Simulation summary

compound & space group & functional & result \\
\hline
Hf6RhAs2 & P-62m & DFT-r2SCAN & Rh-site V$_{zz}$ 19.1 ×10²¹ V/m²; EFG asymmetry (Rh) 0.00; As-site V$_{zz}$ -2.77 ×10²¹ V/m²; EFG asymmetry (As) 0.00; modulus of the arsenic nuclear quadrupole coupling e²Qq/h 20.9 MHz; highest As NQR frequency 10.4 MHz \\
CuSr$_{2}$Zn$_{3}$ & Fmmm & DFT-r2SCAN & Cu-site V$_{zz}$ 4.04 ×10²¹ V/m²; EFG asymmetry (Cu) 0.07; modulus of the copper nuclear quadrupole coupling e²Qq/h 21.5 MHz; highest Cu NQR frequency 10.8 MHz \\
CsAg2BiS3 & P21/c & r2SCAN+rVV10 & Cs-site V$_{zz}$ -8.49 ×10²¹ V/m²; EFG asymmetry (Cs) 0.64; modulus of the cesium nuclear quadrupole coupling e²Qq/h 0.704 MHz; highest Cs NQR frequency 0.144 MHz; Bi-site V$_{zz}$ 4.80 ×10²¹ V/m²; EFG asymmetry (Bi) 0.63 \\
NaNbRb$_{2}$Se$_{4}$ & Fddd & r2SCAN+rVV10 & Rb-site V$_{zz}$ 2.67 ×10²¹ V/m²; EFG asymmetry (Rb) 0.88; modulus of the rubidium nuclear quadrupole coupling e²Qq/h 8.63 MHz; highest Rb NQR frequency 4.84 MHz; Na-site V$_{zz}$ -1.08 ×10²¹ V/m²; EFG asymmetry (Na) 0.10 \\
C$_{13}$H$_{8}$AgF$_{3}$N$_{2}$O$_{3}$S$_{2}$ & P$\bar{1}$ & r2SCAN+rVV10 & Ag-site V$_{zz}$ -18.8 ×10²¹ V/m²; EFG asymmetry (Ag) 0.23 \\
HfN$_{5}$Zr$_{4}$ & I4/m & DFT-r2SCAN & Hf-site V$_{zz}$ 6.56 ×10²¹ V/m²; EFG asymmetry (Hf) 0.00; modulus of the hafnium nuclear quadrupole coupling e²Qq/h 534 MHz; highest Hf NQR frequency 114 MHz; Zr-site V$_{zz}$ 1.41 ×10²¹ V/m²; EFG asymmetry (Zr) 0.37 \\
Ba2Pt3AuIn4 & P-4m2 & DFT-r2SCAN & Ba-site V$_{zz}$ 1.03 ×10²¹ V/m²; modulus of the barium nuclear quadrupole coupling e²Qq/h 5.89 MHz; highest Ba NQR frequency 2.96 MHz \\
Sc5Hf3N8 & R-3m & DFT-r2SCAN & Hf-site V$_{zz}$ 1.92 ×10²¹ V/m²; EFG asymmetry (Hf) 0.00; modulus of the hafnium nuclear quadrupole coupling e²Qq/h 157 MHz; highest Hf NQR frequency 33.5 MHz \\
Ca$_{5}$Ge$_{5}$Si$_{2}$ & C2/m & DFT-r2SCAN & Si-site V$_{zz}$ 2.79 ×10²¹ V/m²; EFG asymmetry (Si) 0.63 \\
Ir$_{5}$RuV$_{2}$ & Amm2 & DFT-r2SCAN & Ru-site V$_{zz}$ -3.99 ×10²¹ V/m²; EFG asymmetry (Ru) 0.50; modulus of the ruthenium nuclear quadrupole coupling e²Qq/h 44.4 MHz; highest Ru NQR frequency 12.8 MHz \\
CaIrLa$_{2}$Y & P4/mmm & DFT-r2SCAN & Ca-site V$_{zz}$ -0.05 ×10²¹ V/m²; EFG asymmetry (Ca) 0.00; modulus of the calcium nuclear quadrupole coupling e²Qq/h 0.047 MHz; highest Ca NQR frequency 0.010 MHz \\
CaLa$_{2}$Zn & P4/mmm & DFT-r2SCAN & Ca-site V$_{zz}$ 0.16 ×10²¹ V/m²; EFG asymmetry (Ca) 0.00; modulus of the calcium nuclear quadrupole coupling e²Qq/h 0.163 MHz; highest Ca NQR frequency 0.035 MHz; La-site V$_{zz}$ 6.60 ×10²¹ V/m²; EFG asymmetry (La) 0.00 \\
CaCl$_{6}$InV & P312 & r2SCAN+U+rVV10 & Ca-site V$_{zz}$ 1.27 ×10²¹ V/m²; EFG asymmetry (Ca) 0.00; modulus of the calcium nuclear quadrupole coupling e²Qq/h 1.26 MHz; highest Ca NQR frequency 0.269 MHz; In-site V$_{zz}$ -1.54 ×10²¹ V/m²; EFG asymmetry (In) 0.00 \\